Computed values

Within MACE-MPA-0 (machine-learned potential), Ca2ZrSnN4 (P2/m) (at 4 GPa) is found to have a frequency of the lowest Γ-point optical mode (negative values denote imaginary frequencies) of 102.7 cm⁻¹.
Within PBEsol, Si3CSn2 (No. 44) (biaxially strained by +1.5% in the (100) plane) is found to have a frequency of the lowest Γ-point optical mode (negative values denote imaginary frequencies) of 60.51 cm⁻¹.
IrGe2 (No. 140) was studied in PBEsol, where its frequency of the lowest Γ-point optical mode (negative values denote imaginary frequencies) equals 76.05 cm⁻¹.
Hf2ZrAlC4 (No. 47) was studied in SevenNet-l3i5 (machine-learned potential), where its frequency of the lowest Γ-point optical mode (negative values denote imaginary frequencies) equals 106.6 cm⁻¹.
Within WC, KCd2InSe4 (No. 121) (remark: doubtful: it relaxed to a cell whose proportions differ from the given one's by over 8%) is found to have a frequency of the lowest Γ-point optical mode (negative values denote imaginary frequencies) of 33.58 cm⁻¹.
Within PBEsol, Sc4TiVPd6 (No. 12) is found to have a frequency of the lowest Γ-point optical mode (negative values denote imaginary frequencies) of -52.16 cm⁻¹.
Within LDA, ScZn2Si (No. 123) is found to have a frequency of the lowest Γ-point optical mode (negative values denote imaginary frequencies) of 122.6 cm⁻¹.
Within HSE06, AgLuZn (No. 189) is found to have a frequency of the lowest Γ-point optical mode (negative values denote imaginary frequencies) of 57.98 cm⁻¹.
Within PBEsol, Zr3TaN (Pm-3m) is found to have a frequency of the lowest Γ-point optical mode (negative values denote imaginary frequencies) of 130.8 cm⁻¹.
Within r2SCAN, In2NP (No. 156) (biaxially strained by +1.5% in the (0001) plane) is found to have a frequency of the lowest Γ-point optical mode (negative values denote imaginary frequencies) of 43.82 cm⁻¹.
ordered Cd0.75Zn0.25Se (No. 38) (shear strain of +1.2% between the [010] and [100] directions) was studied in PET-OMat-S (machine-learned potential), where its frequency of the lowest Γ-point optical mode (negative values denote imaginary frequencies) equals 35.10 cm⁻¹.
HfPb2GeO8 (Cmm2) was studied in PBEsol, where its frequency of the lowest Γ-point optical mode (negative values denote imaginary frequencies) equals 63.93 cm⁻¹, its lattice thermal conductivity at 300 K, averaged over x, y and z equals 10.32 W/m-K and its mean phonon thermal conductivity κ_ph at 300 K, excluding phonon-isotope scattering equals 10.37 W/m-K.
Within PET-OMat-S (machine-learned potential), BeAg2PbSe4 (No. 82) is found to have a frequency of the lowest Γ-point optical mode (negative values denote imaginary frequencies) of 34.06 cm⁻¹.
Within SevenNet-l3i5 (machine-learned potential), ordered Hg0.5Zn0.5S (No. 31) is found to have a frequency of the lowest Γ-point optical mode (negative values denote imaginary frequencies) of 28.44 cm⁻¹.
Na2LaScSeS3 (No. 6) ((010) in-plane biaxial strain of +2%, no out-of-plane cell relaxation) was studied in r2SCAN, where its frequency of the lowest Γ-point optical mode (negative values denote imaginary frequencies) equals 58.41 cm⁻¹, its mean electronic dielectric constant ε_∞ equals 5.201 and its orientationally averaged refractive index in the long-wavelength limit equals 2.281.
Within r2SCAN, L12 VPd3 (biaxially strained by +0.8% in the (111) plane) (remark: not the ground state) is found to have a frequency of the lowest Γ-point optical mode (negative values denote imaginary frequencies) of 127.4 cm⁻¹.
hexagonal ZnTiO3 was studied in SG4, where its frequency of the lowest Γ-point optical mode (negative values denote imaginary frequencies) equals 138.1 cm⁻¹, its mean electronic dielectric constant ε_∞ equals 5.878, its orientationally averaged refractive index in the long-wavelength limit equals 2.425 and its double refraction (n_e − n_o) equals -0.239.
SrLu2O4 (No. 227) was studied in PBEsol, where its frequency of the lowest Γ-point optical mode (negative values denote imaginary frequencies) equals 78.20 cm⁻¹, its lattice thermal conductivity at 300 K, averaged over x, y and z equals 11.75 W/m-K and its mean phonon thermal conductivity κ_ph at 300 K, excluding phonon-isotope scattering equals 11.76 W/m-K.
Within PET-OMat-S (machine-learned potential), Sr2CoPt3Si4 (P-4m2) is found to have a frequency of the lowest Γ-point optical mode (negative values denote imaginary frequencies) of 66.96 cm⁻¹.
ordered K0.5Rb0.5CaAs0.5Sb0.5 (No. 99) was studied in PBEsol, where its frequency of the lowest Γ-point optical mode (negative values denote imaginary frequencies) equals 44.23 cm⁻¹, its mean electronic dielectric constant ε_∞ equals 6.143 and its orientationally averaged refractive index in the long-wavelength limit equals 2.478.
InGa5P5Sb (No. 156) (biaxially strained by +2.4% in the (0001) plane) was studied in GFN1-xTB (tight binding), where its frequency of the lowest Γ-point optical mode (negative values denote imaginary frequencies) equals 29.51 cm⁻¹.
Within HSE06, Mg4LaIn3 (P4/mmm) is found to have a frequency of the lowest Γ-point optical mode (negative values denote imaginary frequencies) of 53.29 cm⁻¹.
PbFCl-type LaSeF (P4/nmm) was studied in r²SCAN+D3(BJ), where its frequency of the lowest Γ-point optical mode (negative values denote imaginary frequencies) equals 83.85 cm⁻¹, its mean electronic dielectric constant ε_∞ equals 5.867 and its orientationally averaged refractive index in the long-wavelength limit equals 2.422.
RbHS (No. 63) (biaxially strained by -2% in the (001) plane) was studied in r2SCAN, where its frequency of the lowest Γ-point optical mode (negative values denote imaginary frequencies) equals 49.90 cm⁻¹, its mean electronic dielectric constant ε_∞ equals 2.747 and its orientationally averaged refractive index in the long-wavelength limit equals 1.657.
Within rev-vdW-DF2, trigonal Se (P3121) (at 2 GPa) is found to have a frequency of the lowest Γ-point optical mode (negative values denote imaginary frequencies) of 134.5 cm⁻¹, a lattice thermal conductivity at 300 K, averaged over x, y and z of 4.167 W/m-K, a κ_ph(300 K) perpendicular to the c axis of 3.033 W/m-K, a κ_ph ∥ c at 300 K of 6.436 W/m-K and a mean phonon thermal conductivity κ_ph at 300 K, excluding phonon-isotope scattering of 4.288 W/m-K. In experiments on Se (P3121) at ambient pressure, the thermal conductivity is 2 W/(m K) (298 K). In experiments on Se (gray (trigonal), P3121) at ambient pressure, the thermal conductivity is 1.31 W/(m K) (in the basal plane, 298 K) and the thermal conductivity is 4.52 W/(m K) (along c, 298 K).
Pd3GeSi2 (No. 123) was studied in PET-MAD-S 1.6 (machine-learned potential), where its frequency of the lowest Γ-point optical mode (negative values denote imaginary frequencies) equals 18.56 cm⁻¹.
Within r2SCAN, NaZnSeH (R-3m) (-1.5% biaxial strain in the (11-20) plane) is found to have a frequency of the lowest Γ-point optical mode (negative values denote imaginary frequencies) of 52.36 cm⁻¹, a mean electronic dielectric constant ε_∞ of 4.637 and an orientationally averaged refractive index in the long-wavelength limit of 2.153.
Within r2SCAN, Cd5HgSTe5 (No. 156) is found to have a frequency of the lowest Γ-point optical mode (negative values denote imaginary frequencies) of 16.73 cm⁻¹.
Within PBEsol, WRhNi4 (No. 216) is found to have a frequency of the lowest Γ-point optical mode (negative values denote imaginary frequencies) of 111.9 cm⁻¹, an electron-phonon mass enhancement parameter λ of 0.259 and an electron MFP at 300 K of 3.792 nm.
Within r2SCAN, Fr2Cs6Te3Se (Fmm2) is found to have a frequency of the lowest Γ-point optical mode (negative values denote imaginary frequencies) of 29.97 cm⁻¹, a mean electronic dielectric constant ε_∞ of 3.367 and an orientationally averaged refractive index in the long-wavelength limit of 1.835.
Within PBEsol, ordered Hg0.25Zn0.75S0.75Te0.25 (No. 156) is found to have a frequency of the lowest Γ-point optical mode (negative values denote imaginary frequencies) of 29.61 cm⁻¹.
Within HSE06, Ti2N (No. 194) is found to have a frequency of the lowest Γ-point optical mode (negative values denote imaginary frequencies) of -84.91 cm⁻¹.